First-principles data

Cs3Ga3Sb2AsH3 (R3); PBEsol (remark: doubtful); static εr: 13
tetragonal FeNiRh4Al2 (P4/mmm); r2SCAN; average atomic basin volume of iron from Bader analysis: 9.8 Å3; average atomic basin volume of nickel from Bader analysis: 10.5 Å3; average atomic basin volume of rhodium from Bader analysis: 18.4 Å3; average atomic basin volume of aluminum from Bader analysis: 5.3 Å3